Calculated properties

| Formula | Symmetry | System | Functional | Remark | Surface energy γ [J m⁻²] |
|---|---|---|---|---|---|
| Mn2Al2O7 | P2/m | (100) surface | DFT (r2SCAN) | may be polar | 1.11 |
| NiMn<sub>2</sub>O<sub>6</sub> | No. 162 | (0001)-oriented surface, half a plane of Ni termination above 3 O | DFT (r2SCAN) | - | 0.99 |